Simulation summary

crystal  symmetry  case  functional  remark  midgap formation energy [eV]
scandium tantalate (ScTaO$_{4}$)  #30  fluorine substituting for oxygen, site 4c at 0.19 0.21 0.29, in the growth that favours it most  r²SCAN with HSE06 band edges  further charges may be stable  -1.21